DFT results

## InCu5Sn2 (Amm2)
MACE-MPA-0 (machine-learned potential) results
volume of the unit cell: 265.6 Å³
number of formula units Z: 2

## VW3O8 (Immm)
r2SCAN results
unit cell volume: 264.1 Å³
number of atoms in the cell: 24

## Y3Mg3Pd2Ag (#189)
r2SCAN results
cell volume V: 199.5 Å³
number of atoms in the cell: 9
volume per atom: 22.17 Å³

## SbSeO (#139)
PBEsol results
unit cell volume (12 atoms): 225.9 Å³

## V2ZrTi2N5 (Cm)
PBE results
unit cell volume (Z = 2): 197.2 Å³

## TiMo (#65)
PET-MAD-S 1.6 (machine-learned potential) results
conventional cell volume: 63.95 Å³
number of formula units Z: 2

## PtRhO2 (#166)
r2SCAN results
unit-cell volume (hexagonal axes): 142.6 Å³
number of formula units Z: 3

## LaIrGe (#109)
r2SCAN results
unit cell volume (Z = 4): 272.4 Å³
volume per atom: 22.70 Å³

## CdHg4STe4 (#44)
r2SCAN results
unit cell volume (20 atoms): 667.0 Å³

## H3CdSBr3 (#1)
LDA results
conventional cell volume: 165.6 Å³
number of atoms in the cell: 8

## Nb2MoRu9 (#164)
mBEEF results
cell volume V: 168.9 Å³
number of formula units Z: 1
volume per atom: 14.07 Å³

## CdSbP (#5)
PBEsol results
unit cell volume: 306.8 Å³
number of atoms in the cell: 12